crystal & space group & system & method & remark & result \\
\hline
La$_5$Pb$_4$(100) surface & Pnma, no. 62 & - & r2SCAN+rVV10 & - & surface energy 0.99 J/m² \\
GaRhS$_3$ & Pnma, no. 62 & - & r2SCAN & - & elastic constant (C44) 22.8 GPa; elastic constant (C55) 34.1 GPa; elastic constant (C66) 21.9 GPa \\
albite NaAlSi$_3$O$_8$ & - & at T = 300 K & r2SCAN & - & frequency below which heat is carried (90%) 555 cm-1 \\
potassium iodate & R3c, no. 161 & - & r2SCAN & signs depend on the cell's orientation & second-harmonic coefficient (d31) -7.50 pm/V; second-harmonic coefficient (d33) -7.34 pm/V; second-harmonic coefficient (d22) -4.61 pm/V \\
TiPt3S3Se5 & P3m1 & - & r2SCAN+D3(BJ) & - & energy of formation -0.67 eV per atom \\
MgPt$_4$P$_6$ & C2/c, no. 15 & - & r2SCAN & - & mean Bader charge (Mg) 1.65 e; mean Bader charge (Pt) -0.50 e; mean Bader charge (P) 0.06 e \\
CuCo2S4 & Fd-3m & - & r2SCAN & - & plasma frequency 2.52 eV; rms Fermi velocity 2.43 ×10⁵ m/s; resistivity times mean free path 20.2 ×10⁻¹⁶ Ω m² \\
orthorhombic Li$_2$NiO$_2$ & - & hole carriers & HSE06 + SOC & - & Seebeck coefficient at 900 K (doping 1e+18 per cm³) 882 μV/K; Seebeck coefficient at 900 K (doping 1e+19 per cm³) 684 μV/K; Seebeck coefficient at 900 K (doping 1e+20 per cm³) 486 μV/K; Seebeck coefficient at 900 K (doping 1e+21 per cm³) 290 μV/K \\
Cu$_2$BeGeTe$_4$ & I-42m, no. 121 & - & HSE06 & - & theoretical least direct gap 0.33 eV \\
Ti$_3$AlN & P4/mbm, no. 127 & - & r2SCAN & - & bulk modulus 172 GPa \\
CaIn$_2$Se$_4$ & Cccm, no. 66 & - & r2SCAN+rVV10 & - & mean Bader basin volume (Ca) 15.0 Å³; mean Bader basin volume (In) 18.9 Å³; mean Bader basin volume (Se) 34.0 Å³ \\
C$_{12}$H$_{28}$Cl$_2$CuN$_4$O$_{10}$ & P-1, no. 2 & - & r2SCAN+rVV10 & - & distance to the next valence band of its spin 1.04 eV; distance to the valence top of the other spin 0.91 eV \\